At the r2SCAN+U+rVV10 level, monoclinic Tl₂MnPuCl₈ (space group P2/m) shows an energy above the convex hull of 80 meV atom⁻¹, a mass density of 4.62 g/cc and a formation enthalpy with spin-orbit coupling of -1.580 eV/atom.
According to DFT (r2SCAN), monoclinic SrGa₂GeO₆ (space group C2/c) has an energy above the convex hull of 84 meV atom⁻¹, an atomisation energy per atom of 5.07 eV/atom and a mass density of 4.64 g/cc.
According to DFT (r2SCAN), KNaSnF6 (space group P312) has an energy above the convex hull of 17 meV atom⁻¹, an atomisation energy per atom of 4.11 eV/atom, a mass density of 3.15 g/cc and a formation enthalpy with spin-orbit coupling of -2.948 eV/atom.
At the r2SCAN+U level, rhombohedral Y₂MnSnO₆ (space group R3) shows an energy above the convex hull of 59 meV atom⁻¹, a mass density of 5.66 g/cc and a formation enthalpy with spin-orbit coupling of -2.942 eV/atom.
According to r2SCAN+rVV10, tetragonal Cs₂EuI₂Cl₂ (space group I4/mmm) has an energy above the convex hull of 19 meV atom⁻¹, an atomisation energy per atom of 3.58 eV/atom, a mass density of 4.15 g/cc and a formation enthalpy with spin-orbit coupling of -2.218 eV/atom.
According to DFT (r2SCAN), dolomite-type CaSn(BO₃)₂ has an energy above the convex hull of 0.0 meV atom⁻¹, an atomisation energy per atom of 6.11 eV/atom, a mass density of 4.17 g/cc and a formation enthalpy with spin-orbit coupling of -2.629 eV/atom. Experiment gives it a density of 4.2 g/cm³ (nordenskiöldine).
According to r2SCAN+rVV10, K3Rh2Cl9 (space group P63/mmc) has an energy above the convex hull of 2 meV atom⁻¹, an atomisation energy per atom of 3.41 eV/atom and a mass density of 3.09 g/cc.
According to r2SCAN+rVV10, CsAuNpTe3 (space group Cmcm) has an energy above the convex hull of 0.0 meV atom⁻¹, an atomisation energy per atom of 3.85 eV/atom, a mass density of 7.51 g/cc and a formation enthalpy with spin-orbit coupling of -1.002 eV/atom.
According to r2SCAN+rVV10, tetragonal RbReO₂F₄ (space group P-42₁m) has an energy above the convex hull of 14 meV atom⁻¹, an atomisation energy per atom of 4.70 eV/atom, a mass density of 4.10 g/cc and a formation enthalpy with spin-orbit coupling of -2.427 eV/atom.
At the r2SCAN+rVV10 level, CsLiGd2S4 (space group Cmcm) shows an energy above the convex hull of 0.0 meV atom⁻¹, an atomisation energy per atom of 5.02 eV/atom and a mass density of 4.83 g/cc.
According to r2SCAN+rVV10, monoclinic Re₂PCl₁₃ (space group P2₁/m) has an energy above the convex hull of 0.0 meV atom⁻¹, an atomisation energy per atom of 3.20 eV/atom, a mass density of 3.49 g/cc and a formation enthalpy with spin-orbit coupling of -0.907 eV/atom.
According to r2SCAN+U, triclinic K₂Mo(BO₃)₂ (space group P-1) has an energy above the convex hull of 22 meV atom⁻¹ and a mass density of 3.57 g/cc.
According to r2SCAN+rVV10, monoclinic BaGeSe₃ (space group P2₁/c) has an energy above the convex hull of 0.0 meV atom⁻¹, an atomisation energy per atom of 4.10 eV/atom and a mass density of 5.01 g/cc. Experiment gives BaGeSe3 (Pnnm) a density of 4.93 g/cm³ (single crystal, X-ray density, X-ray diffraction).
At the DFT (r2SCAN) level, orthorhombic CsRb₂F₃ (space group Immm) shows an energy above the convex hull of 8 meV atom⁻¹, an atomisation energy per atom of 3.66 eV/atom and a mass density of 4.16 g/cc.
According to r2SCAN+rVV10, NH4SCN (space group P21/c) has an energy above the convex hull of 55 meV atom⁻¹, an atomisation energy per atom of 3.94 eV/atom and a mass density of 1.38 g/cc. When it is measured, the density is 1.3 g/cm³ (monoclinic).
At the DFT (r2SCAN) level, Rb3KF6 (space group C2/m) shows an energy above the convex hull of 75 meV atom⁻¹, an atomisation energy per atom of 3.14 eV/atom and a mass density of 2.99 g/cc.